* Cu(001) on Ta-ended TaN(10−12) (tungsten carbide structure): r2SCAN+rVV10 separation work 3.81 J/m^2, work of adhesion (capped at twice the metal surface energy) 3.81 J/m^2, contact angle θ 28 °, interface spacing 1.78 angstrom
* K4Tl2S5 in P-1: r2SCAN+rVV10 volume 29.3 Å³ per atom
* Nb6GaSn in Pm-3: DFT-r2SCAN net magnetic moment μ 0.21 μB per atom
* Cs2RbBiCl6 in P2_1/c: r2SCAN+rVV10 energy offset between the first and second valence bands 0.00 eV
* Ba2Ca(BO3)2 in C2/m: DFT-r2SCAN effective mass of electrons at an angle of 23° to the normal of the ab plane 0.53 m_e, electron effective mass me* at 23° from a 1.0 m_e, effective electron mass in the b direction 1.3 m_e
* C13H11FO4 in P-1: r2SCAN+rVV10 K/G 2.12, speed of longitudinal sound waves 3.77 km/s, transverse sound velocity 2.03 km/s, average sound velocity 2.27 km/s, Debye temperature 320 K, κ_min 0.98 W/(m K)
* Hf2CB in I4_1/amd, with the lattice vectors of Hf2CN: HSE12s+SOC electronic density of states near the Fermi level (within about 0.2 eV) 0.266 states/eV per atom
* In2Te in C2/m: DFT-HSE06 volume 31.6 Å³ per atom
* Bi2Pt3Te4 in P-3m1: r2SCAN+D4 net magnetic moment μ 0.00 μB per atom
* MnCu4Al5 in P4/mmm, (100) in-plane biaxial strain of -1.5%: DFT-PBEsol spin polarization near the Fermi level -38.89 %, maximum local spin moment 1.067 μ_B, mean in-plane normal stress in the tension-positive convention -2.206 GPa
* La2RuFeSi4 (010) surface in Amm2, 8.4 Å thick: DFT-r2SCAN net magnetic moment μ 0.30 μB per atom
* PaSn2Se4 in Pbam: r2SCAN+rVV10 energy above the ground-state hull 56 meV/atom, cohesive energy (E_coh) 4.43 eV atom⁻¹, density 6.03 g/cc, ΔEf with SOC -0.912 eV atom⁻¹
* Hf3Ni4As4 in I-42m: DFT-r2SCAN hydrostatic pressure coefficient of the energy gap -4.1 meV/GPa, theoretical derivative of the band gap with respect to ln V 0.55 eV, theoretical hydrostatic deformation potential of the lowest direct gap (dE/d ln V) 0.66 eV, bulk modulus 135 GPa
* KBiGeTe3 in P3m1: DFT-HSE06 theoretical direct band gap 1.65 eV, theoretical band gap including spin-orbit coupling 0.52 eV, theoretical minimum vertical band gap in the presence of SOC 0.85 eV
* Sr2Sn3Ge in Imm2: DFT-r2SCAN density of states at the Fermi energy including spin-orbit interaction 0.35 per eV per atom
* B-type Dy2O3, Mg dopant on a Dy site, Wyckoff 4i, at 0.47 0 0.19 in direct coordinates: DD-RSH-CAM (remark: 4f levels left out) (0/+) CTL above the VBM 1.65 eV, (0/+) CTL below the CBM 5.18 eV, (-/0) CTL above the VBM 1.66 eV, (-/0) CTL below the CBM 5.16 eV